DFT results

| Formula | Symmetry | Method | Remark | Result |
|---|---|---|---|---|
| Sn₃Ge₅ | Amm2, #38 | DFT (PBEsol) | - | unit cell volume 435.4 Å³; number of atoms in the cell 16 |
| Si₃GeO₈ | Immm, #71 | DFT (PBE) | - | unit cell volume 203.0 Å³; number of formula units Z 2 |
| TiSiO₄ (titanium orthosilicate) | I4₁/a, #88 | r2SCAN meta-GGA | - | unit cell volume 213.0 Å³; number of formula units Z 4 |
| NbEuN₂ | R-3m, #166 | DFT (PBE) | - | unit-cell volume (hexagonal axes) 154.2 Å³; number of formula units Z 3 |
| Ba3Bi2 | P-3m1 | HSE12s | - | unit cell volume (Z = 1) 234.1 Å³; volume per atom 46.83 Å³ |
| Ti₂Cd₃O₇ | Cmc2₁, #36 | r2SCAN+rVV10 | - | volume of the conventional unit cell (Z = 4) 554.9 Å³ |
| MnP-type MoAs | Pnma | MACE-MPA-0 (machine-learned potential) | - | unit cell volume (Z = 4) 129.7 Å³ |
| HfYN₂ | R-3m, #166 | r2SCAN meta-GGA | - | conventional cell volume (hexagonal axes) 310.1 Å³; number of atoms in the cell 24 |
| BiAuNaCs | Ama2, #40 | PET-OMAD-S (machine-learned potential) | - | unit-cell volume (Z = 4) 592.0 Å³ |
| MnFeGa2 | P4/mmm | PET-OMat-S (machine-learned potential) | - | unit cell volume (Z = 1) 52.47 Å³ |
| 2H-zinc sulfide | - | HSE06 hybrid DFT | - | unit cell volume (Z = 2) 79.96 Å³; volume per atom 19.99 Å³ |
| Co₈TiY₃ | R3m, #160 | r2SCAN meta-GGA | doubtful | unit cell volume (hexagonal axes, Z = 3) 528.8 Å³ |
| Pt₄RuFe | Cmmm, #65 | SevenNet-l3i5 (machine-learned potential) | - | conventional cell volume (Z = 2) 177.8 Å³; volume per atom 14.82 Å³ |
| La₃BS₆ | Cmc2₁, #36 | r2SCAN meta-GGA | - | volume of the conventional unit cell 992.0 Å³; number of formula units Z 4; volume per atom 24.80 Å³ |
| Cd6HgTe7 | R3m | DFT (PBE) | - | unit-cell volume (hexagonal axes) 1533 Å³; number of formula units Z 3 |
| SnGa₂Cu₂ | P-3m1, #164 | DFT-LDA | - | unit cell volume 83.30 Å³; number of atoms in the cell 5 |
| K2OsZnC6N6 | Fm-3m | r2SCAN meta-GGA | - | volume of the conventional unit cell (64 atoms) 1190 Å³; volume per atom 18.60 Å³ |
| VScH₂ | Pmmm, #47 | DFT (PBEsol) | - | conventional cell volume (4 atoms) 40.21 Å³ |
| Bi₂CaLi₄ | R-3m, #166 | optB88-vdW | - | conventional cell volume (hexagonal axes) 490.2 Å³; number of atoms in the cell 21 |
| B₃P₂As | P3m1, #156 | DFT-LDA | - | unit cell volume (Z = 1) 71.64 Å³ |
| Zr₂NaCs₃Te₃I₆ | P6₃/mmc, #194 | r2SCAN+rVV10 | - | unit cell volume 1240 Å³; number of atoms in the cell 30 |
| ZnMg₃O₄ | P4/nmm, #129 | r2SCAN meta-GGA | - | cell volume V 150.1 Å³; number of formula units Z 2 |
| Cd2SSe | R3m | PET-OMat-S (machine-learned potential) | - | unit cell volume (hexagonal axes) 335.7 Å³; number of formula units Z 3; volume per atom 27.98 Å³ |
| NiRhRu₄ | P3m1, #156 | HSE06 hybrid DFT | - | cell volume (Z = 1) 77.31 Å³; volume per atom 12.88 Å³ |